DFT results

## InAl(BO3)2 in R-3, at 600 K
r²SCAN results
wavenumber below which vibrational modes carry 50% of the heat current: 100 cm⁻¹
wavenumber below which vibrational modes carry 90% of the heat current: 340 cm⁻¹

## LaMn₂O₅ in #55, 300 K
r2SCAN+U results
wavenumber below which vibrational modes carry 50% of the heat current: 62 cm⁻¹
wavenumber below which vibrational modes carry 90% of the heat current: 180 cm⁻¹

## InNbO₈Te₂ in #29, 300 K
r²SCAN results
wavenumber below which vibrational modes carry 50% of the heat current: 59 cm⁻¹
wavenumber below which vibrational modes carry 90% of the heat current: 344 cm⁻¹

## FeMgO₄Si olivine, 300 K
r2SCAN+U results
wavenumber below which vibrational modes carry 50% of the heat current: 88 cm⁻¹
wavenumber below which vibrational modes carry 90% of the heat current: 222 cm⁻¹

## α-H₂O₄U, 300 K
r2SCAN+rVV10 results
wavenumber below which vibrational modes carry 50% of the heat current: 54 cm⁻¹

## CoCrO₆W in #102, 300 K
r2SCAN+U results
wavenumber below which vibrational modes carry 50% of the heat current: 73 cm⁻¹
wavenumber below which vibrational modes carry 90% of the heat current: 220 cm⁻¹

## B₆O₁₈ScSr₆Y in #148, 600 K
r²SCAN results
wavenumber below which vibrational modes carry 50% of the heat current: 53 cm⁻¹
wavenumber below which vibrational modes carry 90% of the heat current: 250 cm⁻¹

## Ba₃P₆Si₄ in #11, 300 K
r²SCAN results
wavenumber below which vibrational modes carry 50% of the heat current: 44 cm⁻¹
wavenumber below which vibrational modes carry 90% of the heat current: 337 cm⁻¹

## Ca₃GeO in #62, 600 K
r²SCAN results
wavenumber below which vibrational modes carry 50% of the heat current: 103 cm⁻¹
wavenumber below which vibrational modes carry 90% of the heat current: 305 cm⁻¹

## ClHg₂P₃ in #15, 600 K
r²SCAN results
wavenumber below which vibrational modes carry 50% of the heat current: 42 cm⁻¹
wavenumber below which vibrational modes carry 90% of the heat current: 257 cm⁻¹

## Se₃TeZn₄ in #160, 300 K
r2SCAN+rVV10 results
wavenumber below which vibrational modes carry 50% of the heat current: 40 cm⁻¹
wavenumber below which vibrational modes carry 90% of the heat current: 91 cm⁻¹

## CaZnSiO₄·H₂O in #9, 300 K
r²SCAN results
wavenumber below which vibrational modes carry 50% of the heat current: 66 cm⁻¹
wavenumber below which vibrational modes carry 90% of the heat current: 143 cm⁻¹

## AuIrS₂ in #166, 600 K
r²SCAN results
wavenumber below which vibrational modes carry 50% of the heat current: 68 cm⁻¹
wavenumber below which vibrational modes carry 90% of the heat current: 139 cm⁻¹

## BaCuSe₃Y in #63, 300 K
r2SCAN+rVV10 results
wavenumber below which vibrational modes carry 50% of the heat current: 44 cm⁻¹
wavenumber below which vibrational modes carry 90% of the heat current: 128 cm⁻¹

## MgSeO3 in Pnma, at 300 K
r²SCAN results
wavenumber below which vibrational modes carry 50% of the heat current: 81 cm⁻¹
wavenumber below which vibrational modes carry 90% of the heat current: 229 cm⁻¹

## Cr3Si-type Nb₃Pt, 600 K
r²SCAN results
wavenumber below which vibrational modes carry 50% of the heat current: 91 cm⁻¹
wavenumber below which vibrational modes carry 90% of the heat current: 229 cm⁻¹

## CrCu₄Se₄ in #121, 300 K
r²SCAN results
wavenumber below which vibrational modes carry 50% of the heat current: 27 cm⁻¹
wavenumber below which vibrational modes carry 90% of the heat current: 62 cm⁻¹

## Ca₂O₅SnZn in #36, 300 K
r²SCAN results
wavenumber below which vibrational modes carry 50% of the heat current: 86 cm⁻¹
wavenumber below which vibrational modes carry 90% of the heat current: 229 cm⁻¹

## AlGaMnSe₄ in #82, 300 K
r2SCAN+rVV10 results
wavenumber below which vibrational modes carry 50% of the heat current: 39 cm⁻¹
wavenumber below which vibrational modes carry 90% of the heat current: 84 cm⁻¹

## Mo₂Se₃Te in #156, 300 K
r2SCAN+rVV10 results
wavenumber below which vibrational modes carry 50% of the heat current: 57 cm⁻¹
wavenumber below which vibrational modes carry 90% of the heat current: 118 cm⁻¹

## KSScSe in #160, 300 K
r²SCAN results
wavenumber below which vibrational modes carry 50% of the heat current: 77 cm⁻¹
wavenumber below which vibrational modes carry 90% of the heat current: 160 cm⁻¹

## Cr₂O₄Zn in #227, 300 K
r2SCAN+U results
wavenumber below which vibrational modes carry 50% of the heat current: 74 cm⁻¹
wavenumber below which vibrational modes carry 90% of the heat current: 234 cm⁻¹

## AsMg₂N₃ in #36, 600 K
r²SCAN results
wavenumber below which vibrational modes carry 50% of the heat current: 105 cm⁻¹
wavenumber below which vibrational modes carry 90% of the heat current: 271 cm⁻¹

## half-Heusler NiSbTb, 600 K
r²SCAN results
wavenumber below which vibrational modes carry 50% of the heat current: 73 cm⁻¹
wavenumber below which vibrational modes carry 90% of the heat current: 141 cm⁻¹